Computed values

r2SCAN+rVV10 predicts that CsPuHBr6 (space group P1) has an electron effective mass of 27.00 m0.

r²SCAN gives Nb2Pt9Al (space group P4/mmm, #123) a reflectance at 450 nm of 62 %, a reflectance at 550 nm of 58 %, a reflectance at 633 nm of 57 % and a reflectance at 650 nm of 57 %.